- Ga2AlB2Sb5 [R3m, rhombohedral]: SCAN+rVV10 average volume per atom 24 A^3/atom
- IrGe2 [Pnnm, orthorhombic]: r2SCAN meta-GGA elastic constant C44 46.0 GPa, elastic constant C55 120 GPa, elastic constant C66 91.4 GPa
- Bi6CoO12 [P-1, triclinic]: r2SCAN meta-GGA average sound velocity vm 2.17 km s⁻¹, longitudinal sound velocity along the fastest direction 4.08 km s⁻¹, slowest speed of sound in any crystal direction 1.55 km s⁻¹, longitudinal acoustic impedance of the polycrystalline aggregate 32.0 MRayl, amorphous limit of the lattice thermal conductivity at 300 K from the Cahill model 0.66 W/m·K
- CsNaZnS2 [C2/c, monoclinic]: DFT (PBEsol) (remark: without LO-TO splitting) highest Γ-point phonon frequency 321 1/cm